Calculated properties

[DFT-r2SCAN] CaRh2Al9 in P6/mmm: R(450 nm) = 63 %, R(550 nm) = 60 %, R(633 nm) = 56 %, R(650 nm) = 55 %
[DFT-r2SCAN] Zr6C2NS3 in C2/m: R(450 nm) = 34 %, R(550 nm) = 42 %, R(633 nm) = 53 %, R(650 nm) = 54 %
[DFT-r2SCAN] NbW5Mo2 in I4/mmm: R(450 nm) = 55 %, R(550 nm) = 57 %, R(633 nm) = 59 %, R(650 nm) = 59 %
[DFT-r2SCAN] Sc2Fe3Sn in P63/mmc: R(450 nm) = 52 %, R(550 nm) = 51 %, R(633 nm) = 55 %, R(650 nm) = 57 %
[r2SCAN+U] LiTi2O4 in P2/m: R(450 nm) = 12 %, R(550 nm) = 9 %, R(633 nm) = 7 %, R(650 nm) = 7 %
[DFT-r2SCAN] MgAg2Ga in P63/mmc: R(450 nm) = 62 %, R(550 nm) = 63 %, R(633 nm) = 67 %, R(650 nm) = 67 %
[DFT-r2SCAN] Zr2Zn3Sn in Fmmm: R(450 nm) = 43 %, R(550 nm) = 46 %, R(633 nm) = 50 %, R(650 nm) = 50 %
[DFT-r2SCAN] Zr2NiRh5 in Pbam: R(450 nm) = 58 %, R(550 nm) = 49 %, R(633 nm) = 48 %, R(650 nm) = 51 %
[DFT-r2SCAN] Ni3Ge2 in Pmma: R(450 nm) = 41 %, R(550 nm) = 52 %, R(633 nm) = 58 %, R(650 nm) = 59 %
[DFT-r2SCAN] Mg2Pd5Si in Pbam: R(450 nm) = 58 %, R(550 nm) = 61 %, R(633 nm) = 67 %, R(650 nm) = 68 %
[DFT-r2SCAN] Sr2Au6Zn3 in R-3c: R(450 nm) = 62 %, R(550 nm) = 65 %, R(633 nm) = 61 %, R(650 nm) = 60 %
[DFT-r2SCAN] Ca2YCu2 in P4/mbm: R(450 nm) = 52 %, R(550 nm) = 60 %, R(633 nm) = 61 %, R(650 nm) = 61 %
[DFT-r2SCAN] Al5Se8 in F-43m: R(450 nm) = 21 %, R(550 nm) = 17 %, R(633 nm) = 14 %, R(650 nm) = 14 %
[DFT-r2SCAN] TiTa3Al2C2 in P3m1: R(450 nm) = 43 %, R(550 nm) = 42 %, R(633 nm) = 50 %, R(650 nm) = 52 %
[DFT-r2SCAN] Hf2Be2Tl in Cmmm: R(450 nm) = 49 %, R(550 nm) = 47 %, R(633 nm) = 49 %, R(650 nm) = 49 %
[DFT-r2SCAN] LaCu11Al in C2/m: R(450 nm) = 55 %, R(550 nm) = 61 %, R(633 nm) = 71 %, R(650 nm) = 73 %